With DFT (PBEsol), we obtain for MgSe2Te2Zn3 (P3m1, trigonal) a V/N of 26.2 Å^3/atom.
With DFT (r2SCAN), we obtain for Bi2P2ScTi3 (P-6m2, hexagonal) (P3m1 atomic arrangement with 28% mixed pairs) (remark: doubtful: a label or description may not fit the structure that was computed) an a of 3.707 Å and a cell length c of 26.42 Å.
Calculations on AsMnNa (P4/nmm, tetragonal) with DFT (r2SCAN) yield a dE_g/dP of -39.7 meV/GPa, a computed hydrostatic deformation potential of the gap (dE_g/dlnV) of 1.60 eV, a slope of ln(magnetic moment) vs. ln(volume) of 0.29 and a modulus of hydrostatic compression of 40.3 GPa.
With DFT (r2SCAN), we obtain for Ru4AuGa5 (P4/mmm) a nearest-neighbour bond length d(Ru–Ga) of 2.51 Å and a nearest-neighbour bond length d(Au–Ga) of 2.78 Å.
Calculations on C8H6Br2N2S (Pca2_1, orthorhombic) with r2SCAN+rVV10 yield a Vzz at the S nucleus of 13.9 ×10²¹ V/m², a η of the EFG at S of 0.09, a modulus of the sulfur nuclear quadrupole coupling e²Qq/h of 23.3 MHz and a position of the highest-frequency peak in the sulfur NQR spectrum of 11.7 MHz.
With hybrid DFT (HSE06), we obtain for a Ti_{Zn} center in zinc-blende SeZn a zero-phonon transition energy for hole capture by the q = 0 defect of 1.40 eV, a Franck–Condon shift for hole capture at charge 0 of 0.30 eV, an average phonon energy for hole capture in charge state 0 of 25 meV, a lower bound on the Huang–Rhys factor S for hole capture in charge state 0 of 11.9, a classical activation barrier to radiationless hole capture at a centre of charge 0 of 1.02 eV and a luminescence peak if a centre of charge 0 captures a hole radiatively of 1.10 eV.
With r2SCAN+U, we obtain for Mg2O6VW (P2_1/c, monoclinic) a ΔE to next VB (same spin) of 0.07 eV.
Calculations on Ba5H2N4Pu (Amm2, orthorhombic) with DFT (r2SCAN) yield a conduction-band effective mass of 2.40 mₑ.
Calculations on Au2MnZn8 (Immm, orthorhombic) with DFT (r2SCAN) yield a distance between nearest zinc atoms of 2.61 Å, a nearest-neighbour bond length d(Mn–Zn) of 2.62 Å and a nearest-neighbour bond length d(Au–Zn) of 2.64 Å.
With DFT (r2SCAN), we obtain for RhSc2 (I4/mcm, tetragonal) a magnetization of 0.057 T and an electron spin polarisation at εF of 15 %.
Calculations on melt-quenched amorphous C18H28N6Si48 (density 1.951 g/cm³) with r2SCAN+rVV10 (remark: a learned potential made the glass; the alloy has partly unmixed; this method failed its lab check; its conductivities tend to be low) yield a kAF (T = 600 K) of 0.580 W/(m K).
Calculations on Ga2MgSe2Te2 (P1, triclinic) with r2SCAN+rVV10 and r2SCAN (remark: signs depend on the cell's orientation) yield a d21 coefficient of -0.9 pC/N, a d22 coefficient of 1.6 pC/N, a d23 coefficient of -0.4 pC/N, a d24 coefficient of -0.2 pC/N, a d25 coefficient of -3.1 pC/N and a d26 coefficient of 0.7 pC/N.
Calculations on a Sn_{As} center in As2Co (P2_1/c, monoclinic) (4e (0.35, 0.63, 0.13), under optimal growth conditions for forming this defect) with r2SCAN with HSE06 band edges yield a formation energy (EF = Eg/2) of 0.69 eV.
Calculations on conduction electrons in CdSeTe4Zn4 (Imm2, orthorhombic) with HSE06 + spin-orbit coupling yield a S (600 K, doping 1e+18 cm⁻³) of -315 μV K⁻¹, a S (600 K, doping 1e+19 cm⁻³) of -140 μV K⁻¹ and a S (600 K, doping 1e+20 cm⁻³) of -52 μV K⁻¹.
With r2SCAN+rVV10, we obtain for melt-quenched amorphous Si0.83Zr0.17O1.56N0.3 (remark: a learned potential made the glass) a density ρ of 2.851 g/cc, a tensile modulus of 89.194 GPa, a mean cation coordination number of 4.254, a mean bond length of 1.741 Å and a ΔE_form of -2.700 eV atom⁻¹.
Calculations on Rb4Mg3H10 (Cmce) with r2SCAN + spin-orbit coupling yield a spin splitting ΔEVB of 0.00 meV, a valence-band spin-splitting coefficient α of 0.00 eV Å, a spin splitting of the conduction band of 0.00 meV and a k-linear conduction-band spin-splitting coefficient of 0.00 eV Å.
Calculations on Cl4LiPd (P2_1/c, monoclinic) with r2SCAN+rVV10 yield a mh* along b of 12 mₑ, a hole eff. mass (23° from [10−1]) of 22 mₑ and a hole eff. mass (12° from [101]) of 45 mₑ.
With DFT (r2SCAN), we obtain for BaO8P2Zn2 (P2_1/c, monoclinic) a single-crystal elastic constant C46 of -7.0 GPa.
With r2SCAN+rVV10, we obtain for AmS2Br2 (C2/m) a magnetic moment per atom of 0.00 μB per atom.
Calculations on Cu6InO8 (Fm-3m) with DFT (PBEsol) yield a DOS near EF (about ±0.4 eV) of 0.454 states/eV per atom.
Calculations on Ir2La2Sn (C2/c, monoclinic) with DFT (r2SCAN) yield a density of states at the Fermi energy including spin-orbit interaction of 0.55 per eV per atom.
Calculations on AgF6Zr (P-1, triclinic) with DFT (r2SCAN) yield a TMF of 17 K, a Curie-Weiss temperature θCW of -18 K, an energy width of the spin-wave spectrum of 9.5 meV, a largest spin-wave velocity of 9.7 km/s and a slowest magnon speed of 0.66 km/s.
Calculations on S5Si2Sn (P4_12_12, tetragonal) with r2SCAN+rVV10 yield a surface energy weighted by Wulff facet area fractions of 0.29 J m-2, a percentage of total facet area from the dominant form in the equilibrium morphology of 90 %, an ECS flatness of 1.19, an elongation of the equilibrium morphology of 1 and a formation energy of a 5 nm nanoparticle of -0.622 eV atom⁻¹.
Calculations on a HfO2(111) [Fm-3m]/Bi2Te2Se(0001) [R-3m] stack with r2SCAN+rVV10 yield an ideal work of separation of 0.404 J m-2, a shortest nearest-neighbor distance across the interface of 2.93 Å and a dipole-induced potential shift at the interface of 0.249 eV.
With r2SCAN+U, we obtain for CdCl6TlU (P-31c, trigonal) a V/N of 32.9 Å^3/atom.
With r2SCAN+D3(BJ), we obtain for Cs2F5In (P4/mmm, tetragonal) a conduction-band effective mass of 0.61 mₑ.
With DFT (r2SCAN), we obtain for Al5La2Ni4 (Fmmm, orthorhombic) a maximum ρλ over the transport axes of 23.8 ×10⁻¹⁶ Ω m².
Calculations on a Cr_{Mg} center in majindeite (Mg2Mo3O8) (2b site (1/3, 2/3, 0), under the growth conditions most favorable for the defect) with r2SCAN with HSE06 band edges (remark: further charges may be stable) yield a formation energy (EF = Eg/2) of 1.40 eV.
Calculations on conduction electrons in O8Ti3Zn2 (C2/m, monoclinic) with r2SCAN + spin-orbit coupling yield a S (900 K, doping 1e+18 cm⁻³) of -741 μV K⁻¹, a S (900 K, doping 1e+19 cm⁻³) of -543 μV K⁻¹, a S (900 K, doping 1e+20 cm⁻³) of -347 μV K⁻¹ and a S (900 K, doping 1e+21 cm⁻³) of -170 μV K⁻¹.
Calculations on a GeSb2Te4(0001) [R-3m]/NaMgAs(001) [P4/nmm] stack with r2SCAN+rVV10 yield an ideal work of separation of 0.332 J m-2, a shortest nearest-neighbor distance across the interface of 3.10 Å and a dipole-induced potential shift at the interface of 1.31 eV.
Calculations on Ce3Cs3PaSe8 (R-3m, rhombohedral) with r2SCAN+rVV10 yield a nearest-neighbour bond length d(Pa–Se) of 2.88 Å, a nearest-neighbour bond length d(Ce–Se) of 2.98 Å and a nearest-neighbour bond length d(Cs–Se) of 3.62 Å.
Calculations on a thin (110)-oriented layer of Cu2PdPt (roughly 8 angstroms thick) with OFR2 yield a DOS near EF (about ±0.2 eV) of 1.469 states/eV per atom.